DFT results

We ran r2SCAN on Fe₂UP₂ (I4/mmm, tetragonal) and found that its U-site μ_spin magnitude (incl. SOC) is 1.97 μ_B, its Fe-site μ_spin magnitude (incl. SOC) is 1.78 μ_B and its total spin mag. moment incl. SO coupling is 1.14 μB per formula unit. When Cu₂CoLa₆Ba₃ (P-31m, trigonal) (P-31m ordered phase, 33% dissimilar pairs) is calculated with r²SCAN+rVV10, the E_form is 0.10 eV/atom.